## NiGa5 (I4/mcm)
DFT (r2SCAN) results
unit cell volume (Z = 4): 378.2 Å³
volume per atom: 15.76 Å³

## NaScTi2O6 (R3)
MACE-MPA-0 (machine-learned potential) results
unit cell volume (hexagonal axes, Z = 3): 338.8 Å³
volume per atom: 11.29 Å³

## In7Ge3 (No. 12)
DFT (r2SCAN) results
unit cell volume (120 atoms): 3151 Å³

## MgTiRhIn (No. 216)
WC results
unit cell volume (16 atoms): 262.4 Å³
volume per atom: 16.40 Å³

## Li2AgVO4 (No. 31)
HSEsol results
unit cell volume: 185.9 Å³
number of formula units Z: 2

## NbCrP (No. 189)
DFT-PBEsol results
unit cell volume: 117.5 Å³
number of formula units Z: 3

## PtSiS (No. 61)
r²SCAN+rVV10 results
unit cell volume (24 atoms): 394.3 Å³
volume per atom: 16.43 Å³

## LiVS2 (No. 194)
r²SCAN+rVV10 results
unit cell volume: 117.5 Å³
number of atoms in the cell: 8